Computed values

We ran r2SCAN+rVV10 and r2SCAN on tungsten telluride in P6̄m2 and found that its strongest infrared line is 200 cm-1, its strongest infrared line's intensity is 92.1 km/mol, its total infrared intensity is 124 km/mol and its highest polar longitudinal frequency is 247 cm-1.
We ran HSE06 on CePaTi₂O₈ in I4̄ and found that its theoretical band gap is 1.7 eV.
We ran r2SCAN+rVV10 with HSE06 band edges on monolayer SnS2 on ZrC(100) (remark: the sheet didn't stay whole; this method failed a lab check: a barrier's change between two contacts, against spectra) and found that its electron barrier is 0.206 eV and its hole barrier is 2.26 eV.
We ran r2SCAN on Zr₃Se₄ in C2/m and found that its energy above hull is 55 meV/atom, its cohesive energy is 5.41 eV/atom and its density is 6.12 g/cm³.
We ran r2SCAN with HSE06 band edges on Mg on Al's site in AlAsO4 in P3121 (remark: further charges may be stable) and found that its emission width at 300 K (electron capture at charge 0) is 0.78 eV.
When La₃Pt₂Zn₂Ge₄ in Immm is calculated with r2SCAN, the electrons per atom (filled shells, Zn 3d) is 9.9, the band centre from the Fermi level (filled shells, Zn 3d) is -7.69 eV, the electrons per atom (filled shells, Ge 4s) is 1.4, the band centre from the Fermi level (filled shells, Ge 4s) is -8.83 eV, the electrons per atom (filled shells, Ge 4p) is 3.2 and the band centre from the Fermi level (filled shells, Ge 4p) is -2.88 eV.
We ran SCAN+rVV10 on a (100) slab of HfTa₆Mo₂ in C2/m (9.8-Å-thick slab) and found that its density of states within about 0.2 eV of the Fermi level is 1.032 states/eV per atom.
When germanium monotelluride in R3̄m is calculated with r2SCAN+rVV10, the net magnetic moment is 0.0 μB per atom.